First-principles data

When Gd2ICl5 (space group Pm) is calculated with PBEsol, at the ground state's structure, the estimated energy of the trivalent cerium 5d state below the bottom of the conduction band is 0.72 eV.
We ran r²SCAN on K3LuGe2O7 (space group P63/mmc) and found that its absolute value of eQV_zz/h at the germanium nucleus is 34.3 MHz and its highest ν_NQR(Ge) is 5.72 MHz.
We ran r²SCAN on Mg2InAl (space group P4/mmm) and found that its nearest-neighbour bond length d(Mg–Al) is 2.99 Å and its closest In–In contact distance is 3.11 Å.
When cubic SrF2 is calculated with diffusion Monte Carlo on cohesion (with LDA's fixed nodes), the DMC atomization energy per atom is 5.39 eV/atom. As measured, it has a cohesive energy of 367.1 kcal/mol.
We ran r²SCAN on MgHgS2 (space group Pmc21) (temp. 300 K) and found that its cubic force at classical thermal amplitudes (% of harmonic) is 26, its percent of heat-carrying phonon scattering due to four-phonon processes is 28 and its off-diagonal contribution to lattice thermal conductivity in percent is 7.
We ran r²SCAN on LiGdO2 (space group Pnma) and found that its 11 component of the elastic stiffness tensor in Voigt notation is 213 GPa, its 12 component of the elastic stiffness tensor in Voigt notation is 71.1 GPa, its 13 component of the elastic stiffness tensor in Voigt notation is 92.2 GPa, its 22 component of the elastic stiffness tensor in Voigt notation is 220 GPa, its 23 component of the elastic stiffness tensor in Voigt notation is 65.0 GPa and its 33 component of the elastic stiffness tensor in Voigt notation is 186 GPa.
We ran r²SCAN on Fe2Pd8Pt (space group C2/m) and found that its J_s is 0.71 T and its DOS spin polarization at E_F is -55 %.
We ran r²SCAN on CuAuAl2O4 (space group P-6m2) and found that its B/G ratio is 2.34, its v_l is 6.36 km/s, its transverse sound velocity is 3.32 km/s, its average sound velocity is 3.71 km/s, its Debye temperature is 505 K and its κ_ph,min is 1.5 W/(m·K).
We ran AM05 on ScPt2Sn (space group P4/mmm) and found that its enthalpy of formation is -0.83 eV/atom.
When K2NdPmTe4 (space group P2/m) is calculated with r2SCAN+rVV10, the nearest-neighbour bond length d(Pm–Te) is 3.17 Å, the nearest-neighbour bond length d(Nd–Te) is 3.18 Å and the nearest-neighbour bond length d(K–Te) is 3.49 Å.
When RbTiO(PO4) (space group Pna21) is calculated with r²SCAN, the enthalpy of formation is -2.85 eV/atom.
We ran HSE on Ag3Tl2BiO6 (space group C2/m) (remark: without LO-TO splitting) and found that its ω_max(Γ) is 552 1/cm.
When KBiTc2O6 (space group Pmn21) is calculated with r2SCAN+rVV10, the incompressibility is 155 GPa.
We ran r2SCAN+U on AgNi2CoF8 (space group Cmmm) and found that its 11 component of the elastic stiffness tensor in Voigt notation is 205 GPa, its 12 component of the elastic stiffness tensor in Voigt notation is 29.1 GPa, its 13 component of the elastic stiffness tensor in Voigt notation is 73.8 GPa, its 22 component of the elastic stiffness tensor in Voigt notation is 214 GPa, its 23 component of the elastic stiffness tensor in Voigt notation is 104 GPa and its 33 component of the elastic stiffness tensor in Voigt notation is 184 GPa.
When Fr2CoMnS4 (space group Fddd) is calculated with r²SCAN, the mean-field ordering temperature is 2300 K, the Weiss constant θ is -2820 K and the magnon energy bandwidth is 325 meV.
We ran r2SCAN with HSE06 band edges on K_Ba in BaAl4S7 (space group Pmn21) and found that its photoluminescence linewidth at 300 K for recombination of a conduction-band electron with the defect in charge state 0 is 0.46 eV.